According to r2SCAN, As$_4$NiPd$_3$Sr$_2$ (space group P$\bar{4}$m2) has a Ni–As nearest-neighbor distance of 2.51 Å, a Pd–As nearest-neighbor distance of 2.51 Å and a Sr–Ni nearest-neighbor distance of 3.32 Å.

At the MACE-MPA-0 (machine-learned potential) level, AsCo$_4$Mg$_2$P$_3$ (space group Amm2) shows a polycrystalline shear wave velocity of 2.556 km s⁻¹ and a θ$_D$ from the mean sound velocity of 361.8 K.

At the MACE-MPA-0 (machine-learned potential) level, IrMnNbNi (space group Pmmm) shows a shear modulus (VRH average) of 104.0 GPa, an E$_{VRH}$ of 267.5 GPa, a Poisson's ratio (Voigt–Reuss–Hill average) of 0.286, an aggregate compressional wave velocity V$_P$ of 5.405 km s⁻¹, a polycrystalline shear wave velocity of 2.961 km s⁻¹ and a θ$_D$ from the mean sound velocity of 408.3 K.

According to r2SCAN+rVV10 with HSE06 band edges, the hexagonal WSe$_2$(0001)/monoclinic ZrS$_3$(001) heterointerface has a valence band discontinuity ΔE$_v$ (positive if higher in WSe$_2$) of 1.50 eV and a conduction band discontinuity ΔE$_c$ (positive if higher in WSe$_2$) of 0.949 eV.

At the r2SCAN level, AlI3Cl6 (space group P-1) shows a formation energy of -0.8 eV atom⁻¹.

According to r2SCAN with spin–orbit coupling, FeIr$_2$Mn (space group P4/mmm) has a μ₀M_spin of 0.14 T.

At the r2SCAN level, ordered Mg$_{0.8}$Zn$_{0.2}$Ag (space group P4/mmm) shows an Ag–Zn nearest-neighbor distance of 2.74 Å and a Mg–Ag nearest-neighbor distance of 2.85 Å.

At the PBE0 level, a complex of a C-on-N substitution and a Ge-on-Si substitution in beta-trisilicon tetranitride (remark: some electrons of C_N–Ge_Si(-3) may be the host's own) shows an association energy (positive means attraction) for C$_\text{N}$[-1] + Ge$_\text{Si}$[-2] -> (C$_\text{N}$–Ge$_\text{Si}$)[-3] of -1.01 eV.

At the r2SCAN+rVV10 level, Br$_4$Cl$_2$K$_2$Ru (space group C2/m) shows a hole effective mass along b of 1.6 m_e and a hole effective mass along the c axis of 1.8 m_e.

At the HSE06 with spin–orbit coupling level, n-type carriers in B2 lead monosulfide shows a thermopower at 900 K for a doping level of 1e+18 cm⁻³ of 84 μV K⁻¹, a thermopower at 900 K for a doping level of 1e+19 cm⁻³ of 84 μV K⁻¹, a thermopower at 900 K for a doping level of 1e+20 cm⁻³ of 81 μV K⁻¹ and a thermopower at 900 K for a doping level of 1e+21 cm⁻³ of 9 μV K⁻¹.

According to r2SCAN+rVV10, Ba3Cd2As4 (space group C2/m) (remark: metallic, and in good metals electrons carry most of the heat) has a K/μ of 1.67, a longitudinal elastic wave velocity (v$_l$) of 3.76 km s⁻¹, a transverse sound velocity of 2.17 km s⁻¹, a Debye velocity of 2.41 km s⁻¹, a Debye temperature of 232 K and a minimum lattice thermal conductivity of 0.47 W m-1 K-1.

According to r2SCAN, Ga$_2$InN$_5$Sc$_2$ (space group R3m) (under 1.5 GPa) has a change in cell volume of -0.682 %.

At the PBEsol level, MoP$_3$TaW (space group R3) shows a lowest optical phonon frequency at Γ (imaginary shown as negative) of 151.3 1/cm.

At the r2SCAN+rVV10 level, FrK4Cl5 (space group Immm) shows a mean atoms-in-molecules (AIM) basin volume for Fr of 41.8 Å³, a mean atoms-in-molecules (AIM) basin volume for K of 22.3 Å³ and a mean atoms-in-molecules (AIM) basin volume for Cl of 40.0 Å³.

According to PBEsol, Ca2Zn2SiGe (space group P-6m2) has a K$_0$ of 57 GPa.

According to HSE06, Co$_2$HgRhSc$_4$ (space group R$\bar{3}$m) has a net magnetic moment μ of 0.3 Bohr magnetons per atom.